{"compound": "Dy4CrCd", "space_group": "F-43m", "method": "GGA-PBE", "cell volume (Z = 16) [Å³]": 2567}
{"compound": "RbTa(BO3)2", "space_group": "R-3", "method": "r²SCAN", "cell volume (hexagonal axes, 30 atoms) [Å³]": 395.4}